DFT results

PBE0 run on As2Se2IBr (space group Pm) (remark: doubtful: it includes the strain energy of another functional's geometry) finished: ΔH_mix relative to AsSeBr (P21/m) and AsSeI (P21/m) = 0.797 meV atom⁻¹